Computed values

PET-OMAD-S (machine-learned potential) gives InPS4 (I-4) a cell volume V (12 atoms) of 287.7 Å³. GGA-PBE gives TaW (Pm) a unit cell volume of 102.2 Å³ and a number of formula units Z of 3. r2SCAN+U predicts that Sc3TiO6 (Ia-3) has a volume of the unit cell of 934.4 Å³, a number of atoms in the cell of 80 and a volume per atom of 11.68 Å³. GGA-PBEsol gives Ag3In2 (P-3m1) a volume of the unit cell (Z = 1) of 102.4 Å³. r²SCAN gives LaAlZrO5 (C2) a cell volume (160 atoms) of 1842 Å³. r²SCAN gives Ba2Sn3Sb (Fmmm) a unit cell volume of 1764 Å³ and a number of formula units Z of 8. PBE+D3(BJ) predicts that zinc-blende BP (F-43m) has a volume of the unit cell of 93.66 Å³ and a number of formula units Z of 4. LDA predicts that InP has a cell volume of 198.4 Å³ and a number of atoms in the cell of 8. GGA-PBEsol predicts that HfZrO4 (Pmmn) has a unit-cell volume of 132.2 Å³, a number of atoms in the cell of 12 and a volume per atom of 11.02 Å³. GGA-PBEsol predicts that Ba2HfSe4 (P21/m) has a unit-cell volume of 447.8 Å³, a number of atoms in the cell of 14 and a volume per atom of 31.99 Å³. GGA-PBE gives Na2AlCrO4 (Pmc21) a volume of the unit cell of 162.9 Å³ and a number of formula units Z of 2. r²SCAN predicts that VPd2Cu (Fmmm) has a volume of the unit cell of 221.2 Å³, a number of atoms in the cell of 16 and a volume per atom of 13.82 Å³. r2SCAN+U+rVV10 gives Cu(NO3)2 (Pmc21) a unit cell volume of 480.6 Å³, a number of formula units Z of 4 and a volume per atom of 13.35 Å³. rev-vdW-DF2 gives Pd2Se3 (R-3m) a unit cell volume (hexagonal axes) of 588.7 Å³ and a number of atoms in the cell of 30. MACE-MPA-0+D3(BJ) (machine-learned potential) predicts that KHfO3 (C2/m) has a unit-cell volume (20 atoms) of 286.3 Å³. GGA-PBEsol predicts that hcp Ag (P63/mmc) has a unit cell volume (2 atoms) of 33.38 Å³. r²SCAN gives LiPt2Cu (P-3m1) a cell volume V (Z = 1) of 54.76 Å³. r2SCAN+rVV10 predicts that NaCuTe (C2/m) has a volume of the unit cell of 265.3 Å³ and a number of formula units Z of 4. LDA predicts that KNa3Ga6 (I4mm) has a cell volume (20 atoms) of 457.5 Å³. LDA gives low quartz (SiO2) a cell volume V of 110.9 Å³ and a number of atoms in the cell of 9. HSE predicts that CaSe2O6 (P21/c) has a conventional cell volume of 622.4 Å³ and a number of atoms in the cell of 36. r2SCAN+rVV10 predicts that GaTeCl (P213) has a unit cell volume of 339.7 Å³ and a number of formula units Z of 4. GGA-PBEsol predicts that RuRh8 (I4/mmm) has a volume of the unit cell of 242.5 Å³, a number of atoms in the cell of 18 and a volume per atom of 13.47 Å³. r²SCAN predicts that Sc2N (R-3m) has a conventional cell volume (hexagonal axes, Z = 6) of 289.4 Å³ and a volume per atom of 16.08 Å³. LDA gives LiAg2Cl3 (Fmmm) a volume of the conventional unit cell of 444.0 Å³ and a number of formula units Z of 4. HSE predicts that Hf2SnPtS8 (C2/m) has a cell volume (Z = 2) of 541.6 Å³. MACE-MPA-0 (machine-learned potential) gives ZrTiAgIn (P4mm) a cell volume V (Z = 1) of 78.64 Å³. r²SCAN predicts that Er6Cu16Al7 (Fm-3m) has a conventional cell volume of 1801 Å³, a number of formula units Z of 4 and a volume per atom of 15.53 Å³. GGA-PBEsol gives SrCaNb2O6 (R3) a cell volume (hexagonal axes) of 403.8 Å³, a number of formula units Z of 3 and a volume per atom of 13.46 Å³. PBE+U predicts that La3GdO4Br4 (P4mm) has a volume of the unit cell of 290.5 Å³ and a number of formula units Z of 1. GGA-PBEsol predicts that Sc2SiAl (Pmma) has a unit cell volume (Z = 2) of 142.8 Å³. r²SCAN predicts that TaVRhIr (I-4m2) has a unit cell volume (Z = 2) of 118.8 Å³.